Simulation summary

1. Mg2MnO3 in Immm: DFT-HSE06 calculated least direct gap 4.10 eV
2. Ba2RuPdGa6 in R-3m: DFT-r2SCAN resistivity times mean free path along worst axis 32.9 ×10⁻¹⁶ Ω m²
3. CdSiP2 in I-42d, phosphorus vacancy, under the most favorable growth conditions for the defect: r²SCAN with HSE06 band edges (remark: further charges may be stable) formation energy with Fermi level at valence band top (charge +3) 1.09 eV, formation energy with Fermi level at valence band top (charge +2) 1.36 eV, formation energy with Fermi level at valence band top (charge +1) 1.60 eV, formation energy with Fermi level at valence band top (charge 0) 2.43 eV, formation energy with Fermi level at valence band top (charge -1) 3.50 eV, formation energy with Fermi level at valence band top (charge -2) 5.61 eV
4. PdSi3 in Cmce: DFT-r2SCAN volume 15 Å³ per atom
5. MgMnRh2 in R-3m: AM05 magnetic moment 0.0 μB per atom
6. BaCuCrF7 in Cc: r²SCAN+U energy above hull 10 meV/atom, density 4.93 g/cm³
7. AgV3O8 in P21/m: r²SCAN shifted to the HSE06 gap calculated onset above band gap 0.25 eV, onset of direct absorption at 10 per μm 3.35 eV, direct absorption at 589 nm 0.00 per μm, efficiency of an ideal solar cell 0.5 μm thick by direct absorption 14.7 %
8. Mo4Ir5Ge in Pmma: DFT-r2SCAN density 16.08 g/cm³, energy above competing phases 78 meV/atom, cohesive energy 6.47 eV/atom, states at Fermi level 0.54 per eV per atom